Calculated properties

formula & symmetry & theory & result \\
\hline
hexagonal CsF3Mg & No. 194 & HSE06 & formation energy per atom -3.33 eV per atom \\
monoclinic Au2NiZn2 & No. 12 & r2SCAN & elastic constant C44 60.4 GPa; elastic constant C55 32.2 GPa; elastic constant C66 56.6 GPa; elastic constant C15 -3.7 GPa; elastic constant C25 1.7 GPa; elastic constant C35 1.7 GPa \\